{"compound": "tetragonal InKS2", "space_group": "I-4m2, tetragonal", "method": "PET-OMAD-S (machine-learned potential)", "unit cell volume [Å³]": 204.0, "number of atoms in the cell": 8}
{"compound": "spinel CuIn5S8", "method": "DFT-PBEsol", "unit cell volume (Z = 4) [Å³]": 1214}
{"compound": "orthorhombic CaO4Sn2", "space_group": "Imma, orthorhombic", "method": "DFT (r2SCAN)", "unit cell volume (28 atoms) [Å³]": 430.6, "volume per atom [Å³]": 15.38}
{"compound": "trigonal Al2NP", "space_group": "P3m1, trigonal", "method": "DFT (r2SCAN)", "unit cell volume [Å³]": 59.93, "number of formula units Z": 1}
{"compound": "tetragonal AlSiY", "space_group": "I4_1md, tetragonal", "method": "DFT (r2SCAN)", "unit cell volume [Å³]": 243.6, "number of formula units Z": 4, "volume per atom [Å³]": 20.30}
{"compound": "tetragonal Al4Mo2Sc", "space_group": "I4/mmm, tetragonal", "method": "PET-OMAD-S (machine-learned potential)", "unit cell volume [Å³]": 228.0, "number of formula units Z": 2, "volume per atom [Å³]": 16.29}
{"compound": "monoclinic Nb2S5", "space_group": "P2_1/m, monoclinic", "method": "r²SCAN+rVV10", "unit cell volume [Å³]": 275.5, "number of formula units Z": 2}
{"compound": "tetragonal Al2CaO8Si2", "space_group": "P-4, tetragonal", "method": "DFT (r2SCAN)", "unit cell volume [Å³]": 180.8, "number of formula units Z": 1}
{"compound": "tetragonal Au2Mg3Zn", "space_group": "P4/mmm, tetragonal", "method": "DFT-PBEsol", "unit cell volume [Å³]": 103.7, "number of formula units Z": 1}
{"compound": "trigonal Ga2In2P3Sb", "space_group": "P3m1, trigonal", "method": "GFN1-xTB (tight binding)", "unit cell volume (8 atoms) [Å³]": 204.2, "volume per atom [Å³]": 25.53}
{"compound": "trigonal Ga4Se3Te", "space_group": "P3m1, trigonal", "method": "rev-vdW-DF2", "unit cell volume [Å³]": 421.6, "number of formula units Z": 2}
{"compound": "orthorhombic BaFe2Se3", "space_group": "Pnma, orthorhombic", "method": "hybrid DFT (HSE06)", "unit cell volume (24 atoms) [Å³]": 625.2, "volume per atom [Å³]": 26.05}
{"compound": "K4SnO", "space_group": "F-43m", "method": "DFT (r2SCAN)", "unit cell volume (96 atoms) [Å³]": 3309}
{"compound": "monoclinic N7TaZr4", "space_group": "C2/m, monoclinic", "method": "hybrid DFT (HSE06)", "unit cell volume (Z = 2) [Å³]": 280.6}
{"compound": "cubic AlF6LiRb2", "space_group": "Fm-3m, cubic", "method": "DFT (r2SCAN)", "unit cell volume [Å³]": 526.3, "number of atoms in the cell": 40}
{"compound": "orthorhombic ordered AlSe0.5S0.5", "space_group": "Pmn2_1, orthorhombic", "method": "PET-MAD-S 1.6 (machine-learned potential)", "unit cell volume [Å³]": 197.4, "number of atoms in the cell": 8, "volume per atom [Å³]": 24.67}
{"compound": "cubic GeMg3Ni2", "space_group": "Fd-3m, cubic", "method": "DFT (r2SCAN)", "unit cell volume [Å³]": 1473, "number of formula units Z": 16}
{"compound": "monoclinic CoFe2Pt6Zr3", "space_group": "C2/m, monoclinic", "method": "PET-OMat-S (machine-learned potential)", "unit cell volume (24 atoms) [Å³]": 373.4, "volume per atom [Å³]": 15.56}
{"compound": "rhombohedral BiC3LuN6", "space_group": "R3, rhombohedral", "method": "DFT (r2SCAN)", "unit cell volume (hexagonal axes, Z = 3) [Å³]": 536.7}
{"compound": "hexagonal Hg2Sr", "space_group": "P6/mmm, hexagonal", "method": "SCAN", "unit cell volume [Å³]": 84.27, "number of formula units Z": 1}
{"compound": "cristobalite-type BO4P", "space_group": "I-4, tetragonal", "method": "SevenNet-0+D3(BJ) (machine-learned potential)", "unit cell volume [Å³]": 127.0, "number of atoms in the cell": 12}
{"compound": "triclinic BiCa5O10V2", "space_group": "P1, triclinic", "method": "PBE+U", "unit cell volume [Å³]": 248.2, "number of formula units Z": 1}
{"compound": "rhombohedral Bi6O8Te", "space_group": "R-3, rhombohedral", "method": "MACE-MPA-0 (machine-learned potential)", "unit cell volume (hexagonal axes) [Å³]": 959.9, "number of formula units Z": 3}
{"compound": "cubic AtHg", "space_group": "Fm-3m, cubic", "method": "DFT (r2SCAN)", "unit cell volume [Å³]": 289.0, "number of formula units Z": 4}